Computed values

1. Ti2PtAl (P4/mmm): MACE-MPA-0 (machine-learned potential) ΔHf -0.61 eV/atom
2. MgLi₂SiSe₄ (No. 112): r2SCAN+rVV10 ΔHf -1.09 eV/atom
3. YLaSi₄ (No. 191): r²SCAN ΔHf -0.61 eV/atom
4. Ni₅Pd₄Fe₂Mn (No. 25): GGA-PBEsol ΔHf -0.08 eV/atom
5. matlockite (PbClF): r²SCAN ΔHf -2.04 eV/atom; vs experiment: formation enthalpy -534 kJ/mol (tetragonal)
6. Mg₂BaLi₂Te₄ (No. 12): HSEsol ΔHf -1.25 eV/atom
7. ZrLuF₆ (No. 225): r²SCAN ΔHf -3.93 eV/atom
8. SnInCu₂Au₂ (No. 107): GGA-PBE (remark: doubtful: it includes the strain energy of another functional's geometry) ΔHf -0.07 eV/atom
9. YTaB4 (P6/mmm): r²SCAN ΔHf -0.79 eV/atom
10. CuSr₂O₂I (No. 59): r2SCAN+rVV10 ΔHf -2.12 eV/atom
11. Hf₃KTe₆ (No. 162): r2SCAN+rVV10 ΔHf -1.03 eV/atom
12. KMgSO₄F (No. 173): r²SCAN ΔHf -2.29 eV/atom
13. RbBaP (P63/mmc): r2SCAN+rVV10 ΔHf -0.89 eV/atom
14. GaRh₃Y (No. 221): DFT-LDA ΔHf -0.13 eV/atom
15. SnCdP₂ (No. 26): DFT-LDA ΔHf -0.07 eV/atom; vs experiment: SnCdP2 (I-42d): formation enthalpy -89.8 kJ/mol
16. SrYPd2 (Pmmn): r²SCAN ΔHf -0.76 eV/atom
17. TaMnO₄ (No. 13): GGA-PBE ΔHf -2.31 eV/atom
18. PtLaGe (No. 155): r²SCAN ΔHf -1.19 eV/atom
19. SnCaS₂ (No. 141): r2SCAN+rVV10 ΔHf -1.44 eV/atom
20. RbBi (P21/c): r2SCAN+rVV10 ΔHf -0.48 eV/atom
21. ZnIr₂Zr (No. 225): GGA-PBEsol ΔHf -0.64 eV/atom
22. Fe₃Te (No. 164): r²SCAN ΔHf 0.00 eV/atom
23. Ir₃Tb₂Si₅ (No. 72): r²SCAN ΔHf -1.06 eV/atom
24. CsHfO₅H₅ (No. 8): r²SCAN ΔHf -1.83 eV/atom
25. NaNbSe2 (P63/mmc): r2SCAN+rVV10 ΔHf -1.19 eV/atom
26. ZnCdS₂ (No. 115): GGA-PBEsol ΔHf -0.71 eV/atom
27. Sc₄N₂S₃ (No. 52): r²SCAN ΔHf -2.08 eV/atom
28. Ba₇B₁₆O₃₁ (No. 5): r²SCAN ΔHf -2.84 eV/atom
29. ScAgCs₂Br₆ (No. 225): r2SCAN+rVV10 ΔHf -1.75 eV/atom
30. AlKSiTe₄ (No. 23): r2SCAN+rVV10 ΔHf -0.59 eV/atom
31. Lu₂BaSe₄ (No. 63): r²SCAN ΔHf -2.20 eV/atom
32. GaBP₂ (No. 115): GGA-PBEsol ΔHf -0.20 eV/atom